Calculated properties

hybrid DFT (HSE06) run on tetragonal Ta2Ag9Ni (P4/mmm) (remark: doubtful; another spin order may be lower) finished: net magnetic moment = 4.86 μB/formula unit
hybrid DFT (HSE06) run on monoclinic Fe3Cu5 (P2/m) finished: net moment per formula unit = 0.00 μB
DFT (r2SCAN) run on tetragonal MgFeIr2 (P4/mmm) finished: net moment = 0.00 μB/formula unit
hybrid DFT (HSE06) run on orthorhombic TlY2CuS4 (Cmcm) finished: magnetic moment per formula unit = 0.00 μB
r2SCAN+rVV10 run on Ba3HfNb4O15 (P4bm) finished: total spin moment = 0.00 μB/formula unit
DFT (r2SCAN) run on orthorhombic K5Ba2MnSi2 (Amm2) finished: net magnetic moment = 0.21 μB per formula unit
HSEsol run on CsCuAl2Se4 (Ima2) finished: magnetic moment per formula unit = 0.00 μB
DFT (r2SCAN) run on tetragonal AgZn2InTe4 (I-42m) finished: total magnetic moment = 0.00 μB/formula unit
TPSS run on cubic V2Pt6B (Fm-3m) (remark: another spin order may be lower) finished: net magnetic moment = 4.98 μB per formula unit
HSE06+D3 run on tetragonal manganese distannide (I4/mcm) (remark: in its own antiferromagnetic order) finished: magnetic moment = 0.00 μB/formula unit
vdW-DF2 run on CrFeBr4 (Cm) (remark: another spin order may be lower) finished: total magnetic moment = 7.93 μB per formula unit
HSE06+D3 run on orthorhombic As4Te3S3 (Pmc2_1) finished: net magnetic moment = 0.00 μB per formula unit
DFT (r2SCAN) run on orthorhombic MgTi4 (Immm) finished: magnetic moment = 0.00 μB/formula unit
DFT (r2SCAN) run on hexagonal Ba2GaSi3 (P6/mmm) finished: total magnetic moment = 0.00 μB per formula unit
r2SCAN+rVV10 run on trigonal BaGaSnH (P3m1) finished: magnetic moment = 0.00 μB per formula unit
DFT-PBEsol run on NbNiCo2 (P4/mmm) finished: total spin moment = 0.73 μB per formula unit
DFT (r2SCAN) run on tetragonal Hf4GaGe (I422) finished: total spin moment per formula unit = 0.00 μB
DFT (r2SCAN) run on monoclinic Zr8O2N3 (C2/m) finished: net magnetic moment = 0.00 μB per formula unit
DFT (r2SCAN) run on monoclinic CsLi4GaO4 (C2) finished: magnetic moment per formula unit = 0.00 μB
DFT (r2SCAN) run on Pd3PtAl4 (I4/mmm) finished: magnetic moment = 0.00 μB per formula unit
r2SCAN+rVV10 run on LaAgZnAs2 (P2/m) finished: total spin moment = 0.00 μB per formula unit
DFT (r2SCAN) run on SrLaCuS3 (Cmcm) finished: magnetic moment = 0.00 μB per formula unit
DFT (r2SCAN) run on trigonal Sc3Ti13C8 (P-3m1) finished: total spin moment per formula unit = 0.00 μB
hybrid DFT (HSE06) run on monoclinic yttrium oxyorthogermanate (C2/c) finished: total magnetic moment = 0.00 μB per formula unit
hybrid DFT (HSE06) run on AgInSiSe4 (I-4) finished: total magnetic moment per formula unit = 0.00 μB
r2SCAN+U+rVV10 run on CsCrVCl6 (P312) finished: magnetic moment = 6.00 μB per formula unit
DFT (r2SCAN) run on tetragonal LaCr2Si2C (P4/mmm) finished: total magnetic moment = 0.00 μB per formula unit
r2SCAN+rVV10 run on monoclinic RuC16S7F48 (Cm) (remark: the magnetic order is undecided) finished: net magnetic moment per f.u. = 2.00 μB
r2SCAN+rVV10 run on orthorhombic MoSe (Pnma) finished: total magnetic moment per formula unit = 0.00 μB
DFT (r2SCAN) run on hexagonal EuGaSi (P-6m2) finished: magnetic moment = 0.00 μB/formula unit
DFT-PBEsol run on Co2NiIn3 (P4/mmm) (remark: another spin order may be lower) finished: magnetic moment = 1.16 μB per formula unit
DFT (r2SCAN) run on monoclinic Ta2Cr2C3 (C2/m) finished: net magnetic moment = 0.00 μB per formula unit